Calculated properties

Task: estimate the DFT (PBEsol) result for orthorhombic iridium platinum nickel silicide Ir2PtNiSi4 in Amm2, #38.
Answer: D(E) averaged from about 0.2 eV below to about 0.2 eV above E_F 0.285 states/eV per atom

Task: estimate the TM result for trigonal Nb2C (niobium hemicarbide) in P-3m1, #164 (+2.25% biaxial strain in the (10-10) plane).
Answer: D(E) averaged from about 0.2 eV below to about 0.2 eV above E_F 0.407 states/eV per atom, average electron speed at the Fermi level 3.871 10⁵ m/s, E_strained − E_unstrained 14.24 meV per atom and mean in-plane stress (negative in compression) 7.651 GPa

Q: What does rVV10 give for Ta2VMnCo2 in C2/m?
A: The D(E) averaged from about 0.2 eV below to about 0.2 eV above E_F is 1.274 states/eV per atom, the spin polarization near the Fermi level is -9.57 % and the maximum site-projected spin moment is 1.030 μB.

Task: estimate the r2SCAN meta-GGA result for Lu2Mn3NiGe4 in C222.
Answer: D(E) averaged from about 0.2 eV below to about 0.2 eV above E_F 0.576 states/eV per atom, spin polarization near the Fermi level -31.99 % and maximum site-projected spin moment 3.579 μB

Task: estimate the OFR2 result for rhombohedral intermetallic Sr2PtRh3 in R-3m, #166.
Answer: D(E) averaged from about 0.2 eV below to about 0.2 eV above E_F 0.885 states/eV per atom

Task: estimate the r2SCAN+D3(BJ) result for tetragonal intermetallic Rh3Al2In in P4/mmm, #123.
Answer: D(E) averaged from about 0.2 eV below to about 0.2 eV above E_F 0.276 states/eV per atom

Task: estimate the MS-B86bl result for trigonal Y2C (yttrium hypocarbide) in P-3m1, #164.
Answer: D(E) averaged from about 0.2 eV below to about 0.2 eV above E_F 0.887 states/eV per atom and average electron speed at the Fermi level 2.249 10⁵ m/s

Q: What does DFT (PBEsol) give for orthorhombic intermetallic TiNbMo5 in Fmm2, #42?
A: The D(E) averaged from about 0.2 eV below to about 0.2 eV above E_F is 0.787 states/eV per atom.

Q: What does DFT (PBEsol) give for tetragonal intermetallic LaAg2Al2 in I4/mmm, #139 (+1.5% biaxial strain in the (110) plane)?
A: The D(E) averaged from about 0.2 eV below to about 0.2 eV above E_F is 0.678 states/eV per atom, the E_strained − E_unstrained is 3.301 meV per atom and the mean in-plane stress (negative in compression) is 1.648 GPa.

Q: What does r2SCAN meta-GGA give for rhombohedral intermetallic Fe2CoPt3Ni2 in R3m, #160?
A: The D(E) averaged from about 0.2 eV below to about 0.2 eV above E_F is 0.921 states/eV per atom, the spin polarization near the Fermi level is -63.16 % and the maximum site-projected spin moment is 3.146 μB.

Q: What does vdW-DF give for monoclinic platinum tantalum telluride PtTa2Te6 in C2/m, #12 (at 2 GPa)?
A: The D(E) averaged from about 0.2 eV below to about 0.2 eV above E_F is 0.423 states/eV per atom.

Q: What does HSE06 hybrid DFT give for orthorhombic AlBNP in Pmm2, #25 (-2.4% uniaxial strain along [001])?
A: The D(E) averaged from about 0.2 eV below to about 0.2 eV above E_F is 0.136 states/eV per atom.